Simulation summary

- orthorhombic SnCaBa [Pnma, orthorhombic]: a thermal average over PBEsol's bands (fitted to HSE06's) electron conductivity effective mass (HSE06) 0.275 m0